DFT results

According to SevenNet-0 (machine-learned potential), NiAs-type SnCu has a volume of the conventional unit cell (4 atoms) of 77.47 Å³.
At the r2SCAN level, Zr2InAs (space group Cm) shows a volume of the conventional unit cell of 180.0 Å³ and a number of formula units Z of 2.
According to PET-OMat-S+D3(BJ) (machine-learned potential), BaReH9 (space group P63/mmc, No. 194) has a volume of the conventional unit cell of 220.8 Å³ and a number of atoms in the cell of 22.
At the PET-OMAD-S (machine-learned potential) level, Sn2PbSiO8 (space group Cmmm) shows a volume of the unit cell (24 atoms) of 274.0 Å³.
According to r2SCAN, Ca3InSn3 (space group C2/m, No. 12) has a cell volume of 822.9 Å³, a number of atoms in the cell of 28 and a volume per atom of 29.39 Å³.
At the PET-MAD-S 1.6 (machine-learned potential) level, Zr3MoC4 (space group I4/mmm, No. 139) shows a unit cell volume (16 atoms) of 196.1 Å³ and a volume per atom of 12.25 Å³.
According to SevenNet-0 (machine-learned potential), SrNbO3 (space group Pm-3m) has a cell volume V (Z = 1) of 68.35 Å³.
At the HSE06+D3(BJ) level, IBrCl2 (space group P-1, No. 2) shows a unit cell volume (8 atoms) of 248.6 Å³.